Calculated properties

crystal  space group  method  n(Th 6d) per atom summed over filled states  DOS-weighted average of E − EF over occupied Th 6d states [eV]  n(Th 5f) per atom summed over filled states  DOS-weighted average of E − EF over occupied Th 5f states [eV]  n(U 6d) per atom summed over filled states  DOS-weighted average of E − EF over occupied U 6d states [eV]
Sr4Th3UN8  R-3m  r²SCAN  1.8  -3.51  0.6  -2.78  1.9  -3.76